Computed values

Crystal; Symmetry; Theory; Result
Ca5YMg6; Immm; r²SCAN; "plasma frequency 4.27 eV; rms Fermi velocity 5.31 ×10⁵ m/s; resistivity times mean free path 15.3 ×10⁻¹⁶ Ω m²; lowest plasma frequency 3.97 eV; highest plasma frequency 4.50 eV; resistivity times mean free path along best axis 14.2 ×10⁻¹⁶ Ω m²"
Zr12In3Ga; P4/mmm; r²SCAN; "plasma frequency 3.41 eV; rms Fermi velocity 3.80 ×10⁵ m/s; resistivity times mean free path 16.5 ×10⁻¹⁶ Ω m²; lowest plasma frequency 3.27 eV; highest plasma frequency 3.48 eV; resistivity times mean free path along best axis 15.7 ×10⁻¹⁶ Ω m²"
PdAg8Au3; P2/m; r²SCAN; "plasma frequency 7.10 eV; rms Fermi velocity 11.7 ×10⁵ m/s; resistivity times mean free path 11.8 ×10⁻¹⁶ Ω m²; lowest plasma frequency 6.73 eV; highest plasma frequency 7.44 eV; resistivity times mean free path along best axis 10.9 ×10⁻¹⁶ Ω m²"
Sc3Ru2Cu; P4/mmm; r²SCAN; "plasma frequency 4.78 eV; rms Fermi velocity 5.31 ×10⁵ m/s; resistivity times mean free path 12.5 ×10⁻¹⁶ Ω m²; lowest plasma frequency 4.52 eV; highest plasma frequency 5.26 eV; resistivity times mean free path along best axis 12.3 ×10⁻¹⁶ Ω m²"
BaNi5Ga3; Cmcm; r²SCAN; "plasma frequency 2.79 eV; rms Fermi velocity 3.25 ×10⁵ m/s; resistivity times mean free path 22.2 ×10⁻¹⁶ Ω m²; lowest plasma frequency 2.29 eV; highest plasma frequency 3.30 eV; resistivity times mean free path along best axis 15.6 ×10⁻¹⁶ Ω m²"
Sc2Ta4Al3C3; C2/c; r²SCAN; "plasma frequency 2.35 eV; rms Fermi velocity 2.35 ×10⁵ m/s; resistivity times mean free path 23.3 ×10⁻¹⁶ Ω m²; lowest plasma frequency 2.20 eV; highest plasma frequency 2.53 eV; resistivity times mean free path along best axis 20.2 ×10⁻¹⁶ Ω m²"
Y6AuTe5; C2/m; r2SCAN+rVV10; "plasma frequency 2.34 eV; rms Fermi velocity 4.72 ×10⁵ m/s; resistivity times mean free path 43.0 ×10⁻¹⁶ Ω m²; lowest plasma frequency 2.19 eV; highest plasma frequency 2.43 eV; resistivity times mean free path along best axis 39.5 ×10⁻¹⁶ Ω m²"
YNiSi; P-6m2; r²SCAN; "plasma frequency 5.18 eV; rms Fermi velocity 4.58 ×10⁵ m/s; resistivity times mean free path 9.43 ×10⁻¹⁶ Ω m²; lowest plasma frequency 3.49 eV; highest plasma frequency 5.85 eV; resistivity times mean free path along best axis 8.06 ×10⁻¹⁶ Ω m²"
Zr4Ni2H9; P-1; r²SCAN; "plasma frequency 2.09 eV; rms Fermi velocity 2.22 ×10⁵ m/s; resistivity times mean free path 27.0 ×10⁻¹⁶ Ω m²; lowest plasma frequency 1.91 eV; highest plasma frequency 2.29 eV; resistivity times mean free path along best axis 24.4 ×10⁻¹⁶ Ω m²"
Pd8Cu2Ga; C2/m; r²SCAN; "plasma frequency 3.93 eV; rms Fermi velocity 3.07 ×10⁵ m/s; resistivity times mean free path 13.2 ×10⁻¹⁶ Ω m²; lowest plasma frequency 3.42 eV; highest plasma frequency 4.46 eV; resistivity times mean free path along best axis 11.5 ×10⁻¹⁶ Ω m²"
LaCu4Au; F-43m; r²SCAN; "plasma frequency 3.63 eV; rms Fermi velocity 4.40 ×10⁵ m/s; resistivity times mean free path 18.1 ×10⁻¹⁶ Ω m²"
La12Ni5Al; Immm; r²SCAN; "plasma frequency 2.03 eV; rms Fermi velocity 2.31 ×10⁵ m/s; resistivity times mean free path 29.5 ×10⁻¹⁶ Ω m²; lowest plasma frequency 1.97 eV; highest plasma frequency 2.11 eV; resistivity times mean free path along best axis 26.9 ×10⁻¹⁶ Ω m²"